Simulation summary

| compound | symmetry | case | theory | remark | result | experiment |
|---|---|---|---|---|---|---|
| tetragonal MgGa₂SnN₄ | I4̄2m | - | r²SCAN+rVV10 | - | shear modulus 83 GPa; Young's modulus 214 GPa | - |
| cubic TlTaF₆ | Fm3̄m | - | PBEsol | - | elastic constant C44 0.73 GPa; Poisson's ratio (Hill average) 0.381 | - |
| orthorhombic LiBaNpSe₃ | Cmcm | - | r²SCAN+rVV10 | - | theoretical band gap 0.48 eV | - |
| monoclinic AgCd₃(CO₃)₄ | C2 | - | HSE06 | - | theoretical band gap 0.08 eV | - |
| orthorhombic La₂Fe₂S₅ | Cmc2₁ | - | r²SCAN shifted to the HSE06 gap | - | theoretical onset above band gap 0.15 eV; onset of direct absorption at 10 per μm 2.01 eV; efficiency of an ideal solar cell 0.5 μm thick by direct absorption 20.8 % | - |
| hexagonal Ti₂CP | P6₃/mmc | - | r2SCAN | - | field gradient Vzz (Ti) -0.85 ×10²¹ V/m²; field gradient's asymmetry (Ti) 0.00; quadrupole coupling size (Ti) 5.05 MHz; highest NQR line (Ti) 1.08 MHz; field gradient Vzz (C) 0.26 ×10²¹ V/m²; field gradient's asymmetry (C) 0.00 | - |
| InP | - | Nᵢ migration, singly positive, unpaired electrons: 2 | r2SCAN | If the spin changes on the way, to 0 unpaired electrons, the barrier in r2SCAN could be as low as 1.08 eV; If the spin changes on the way, to 0 unpaired electrons, the barrier in HSE06 could be as low as 1.18 eV | migration barrier (in all three dimensions) 1.56 eV | - |
| trigonal CaMgIr₂Ga₂ | P3̄m1 | - | r2SCAN | - | states at the Fermi level per eV per atom of its element (Ca 3d) 0.23; states at the Fermi level per eV per atom of its element (Ir 5d) 0.30; states at the Fermi level per eV per atom of its element (Ga 4s) 0.055; states at the Fermi level per eV per atom of its element (Ga 4p) 0.33 | - |
| Ba2IF3 | P-3m1 | - | r2SCAN | - | mean electron effective mass 0.52 m_e | - |
| triclinic Ti₃WN₆ | P1̄ | - | r2SCAN | - | volume 13.5 Å³/atom | - |
| ZrF4·3H2O | P-1 | - | r²SCAN+rVV10 shifted to the HSE06 gap | - | refractive index at long wavelengths 1.52; electronic permittivity 2.31; refractive index at 589 nm 1.53; birefringence at long wavelengths 0.085; birefringence at 589 nm 0.087; Abbe number 80 | - |
| hexagonal PbTe | P6₃mc | - | HSE06 | - | theoretical smallest direct gap 0.242 eV | PbTe (rocksalt, Fm-3m): smallest direct gap 0.32 eV (300 K, direct) |